First-principles data

ZnMnSnO4 (space group P4_122) was studied in r2SCAN+U, where its average Bader volume of Zn equals 8.9 Å³, its average Bader volume of Mn equals 12.5 Å³, its average Bader volume of Sn equals 9.9 Å³ and its average Bader volume of O equals 13.3 Å³. TiN(001)/CdF2(110) (fluorite type) was studied in r2SCAN+rVV10 (remark: this method failed a lab check: a work of adhesion's change between two substrates), where its work of interfacial separation per unit area equals 1.62 J m-2, its work of adhesion (capped at twice the metal surface energy) equals 1.62 J m-2 and its contact angle equals 95 deg. Within r2SCAN meta-GGA, NdOs4B4 (space group P4_2/n) is found to have a shear modulus of 114 GPa, an elastic modulus (E) of 300 GPa, a transverse contraction ratio of 0.32, a density of 13.7 g/cm3, a B of 271 GPa and a universal anisotropy index A^U of 0.40. Within r2SCAN meta-GGA, Ti2Co2Ni2GaAl (space group P-4m2) is found to have a compression modulus of 177 GPa. Within r2SCAN meta-GGA, Sc2Zr2N3 (space group C2/m) is found to have a cell volume per atom of 13.5 Å3/atom. Within r2SCAN+U, ZnCrP2O7 (space group P2_1/c) is found to have a minimum phosphorus–oxygen bond distance d_min of 1.50 Å, a minimum zinc–oxygen bond distance d_min of 1.93 Å and a minimum chromium–oxygen bond distance d_min of 2.00 Å. Within HSE06 hybrid DFT, GdPd2In (space group Fm-3m) (-1% biaxial strain in the (001) plane) is found to have a N(E) within ~0.2 eV of E_F of 0.471 states/eV per atom, a DOS spin polarization near E_F of -6.96 %, a largest on-site spin moment of 7.117 Bohr magnetons, an energy difference ΔE with respect to the unstrained lattice of 1.911 meV/atom and a mean in-plane stress σ_∥ (positive = tensile) of -1.400 GPa. β-WB (space group Cmcm) was studied in r2SCAN meta-GGA, where its elastic constant C11 equals 586 GPa, its elastic constant C12 equals 261 GPa, its elastic constant C13 equals 225 GPa, its elastic constant C22 equals 580 GPa, its elastic constant C23 equals 261 GPa and its elastic constant C33 equals 591 GPa. Within the study of a defect (r2SCAN+rVV10, against HSE06's band edges), a titanium substitutional on germanium in Ag2HgGeSe2S2 (space group C2) is found to have an E_form (mid-gap Fermi level, growth conditions favoring the defect) of 0.82 eV. Within r2SCAN meta-GGA, NaBrO3 (space group P213) (at 300 K) is found to have a third- to second-order force ratio F_3/F_2 in percent at classical thermal displacements of 18, a percent of heat-carrying phonon scattering due to four-phonon processes of 13 and a wave-like tunneling share of κ_L in percent of 22. Sc4P3S (space group Cmmm) was studied in r2SCAN meta-GGA, where its cell volume per atom equals 18.5 Å3/atom. Within r2SCAN meta-GGA, perovskite lanthanum scandate is found to have a conduction-band effective mass of 1.50 m_0. Holes in the valence band of β-barium metaphosphate was studied in r2SCAN with spin–orbit coupling (remark: The holes are so heavy that they may hop rather than move in bands, which the calculation assumes), where its Seebeck coefficient at room temperature and a carrier concentration of 1e+18 cm⁻³ equals 741 μV/K, its Seebeck coefficient at room temperature and a carrier concentration of 1e+19 cm⁻³ equals 542 μV/K, its Seebeck coefficient at room temperature and a carrier concentration of 1e+20 cm⁻³ equals 346 μV/K and its Seebeck coefficient at room temperature and a carrier concentration of 1e+21 cm⁻³ equals 160 μV/K. Within HSE06 hybrid DFT, orpiment (As2S3) (space group P21/c) is found to have a calculated band gap of 2.72 eV. When it is measured, the band gap is 2.5 eV (monoclinic). CrFe2B4 (space group Immm) was studied in r2SCAN meta-GGA, where its E_f equals -0.29 eV/atom. Within r2SCAN meta-GGA, YGe2NbO8 (space group I-4m2) is found to have a cell volume per atom of 11.9 Å3/atom.